Computed values

MACE-MPA-0 (machine-learned potential) run on NaGa4 (space group No. 139) finished: cell volume (10 atoms) = 209.6 Å³
r2SCAN run on Na2MnSnS4 (space group No. 82) finished: unit cell volume = 406.5 Å³, number of formula units Z = 2
r2SCAN run on rock-salt GaTe (space group Fm-3m) finished: cell volume V (Z = 4) = 201.3 Å³
r2SCAN+rVV10 run on FeAu5 (space group No. 65) finished: cell volume (Z = 2) = 199.3 Å³
r2SCAN run on Fr2CdZn3F12 (space group No. 166) finished: cell volume V (hexagonal axes) = 879.1 Å³, number of formula units Z = 3
PBEsol run on K6OTe2 (space group No. 225) finished: volume of the unit cell = 1185 Å³, number of atoms in the cell = 36, volume per atom = 32.92 Å³
r2SCAN run on BaCd3Sn2O8 (space group No. 6) finished: cell volume V (14 atoms) = 191.9 Å³, volume per atom = 13.71 Å³
HSE06 run on KAg2SbS4 (space group No. 121) finished: volume of the unit cell (16 atoms) = 418.7 Å³, volume per atom = 26.17 Å³
r2SCAN run on NdSb5O12 (space group No. 166) finished: volume of the unit cell (hexagonal axes, 54 atoms) = 751.1 Å³
HSE06 run on MnIrP (space group No. 189) finished: volume of the conventional unit cell = 126.6 Å³, number of atoms in the cell = 9, volume per atom = 14.07 Å³
r2SCAN run on calcite-type GaBO3 (space group R-3c) finished: cell volume V (hexagonal axes, 30 atoms) = 258.0 Å³, volume per atom = 8.600 Å³
SevenNet-0 (machine-learned potential) run on KNbSe3 (space group R3m) finished: volume of the unit cell (hexagonal axes, 15 atoms) = 424.2 Å³